Computed values

1. Sc4PSe3 (Cmmm): r2SCAN meta-GGA volume of the conventional unit cell (16 atoms) 320.6 Å³
2. hexagonal Y2S (P63mc, #186): rMS-RPBEl volume of the conventional unit cell 158.4 Å³, number of formula units Z 2
3. orthorhombic SrIr2B2 (Fddd, #70): PET-OMAD-S (machine-learned potential) volume of the conventional unit cell (Z = 8) 601.8 Å³
4. Ba2AuNiSb2 (P-6m2): r2SCAN meta-GGA volume of the conventional unit cell 179.8 Å³, number of formula units Z 1
5. trigonal InAlPAs (P3m1, #156): GFN1-xTB (tight binding) volume of the conventional unit cell 94.40 Å³, number of atoms in the cell 4
6. tetragonal Zr2Co5AlB2 (P4/mbm, #127): r2SCAN meta-GGA volume of the conventional unit cell (20 atoms) 229.8 Å³
7. trigonal NaLiAu2Te2 (P-3m1, #164): PET-OMat-S (machine-learned potential) volume of the conventional unit cell (6 atoms) 157.1 Å³, volume per atom 26.19 Å³
8. TiRh3 (Pm-3m): r²SCANh volume of the conventional unit cell 55.16 Å³, number of atoms in the cell 4, volume per atom 13.79 Å³
9. orthorhombic Cs2Te5 (Cmcm, #63): HSEsol volume of the conventional unit cell 1147 Å³, number of atoms in the cell 28
10. cubic TlPtF3 (Pm-3m, #221): MACE-MPA-0 (machine-learned potential) volume of the conventional unit cell 85.93 Å³, number of atoms in the cell 5
11. TaMoO4 (P21/c): MACE-MPA-0 (machine-learned potential) volume of the conventional unit cell (12 atoms) 136.8 Å³
12. SrAg2AuGa4 (I4/mmm): PET-OMat-S (machine-learned potential) volume of the conventional unit cell 698.9 Å³, number of formula units Z 4, volume per atom 21.84 Å³
13. tetragonal manganese thiogallate (MnGa2S4) (P-42m, #111): r2SCAN meta-GGA volume of the conventional unit cell 151.5 Å³, number of atoms in the cell 7
14. tetragonal CoNi3Pt4 (I4/mmm, #139): r2SCAN meta-GGA volume of the conventional unit cell 211.4 Å³, number of atoms in the cell 16, volume per atom 13.21 Å³
15. trigonal Hf2TiSe3Te3 (P3m1, #156): r²SCAN+D3(BJ) volume of the conventional unit cell 240.9 Å³, number of formula units Z 1
16. orthorhombic ordered Ge0.5Si0.5O2 (P2221, #17): HSE06 hybrid DFT volume of the conventional unit cell (12 atoms) 189.1 Å³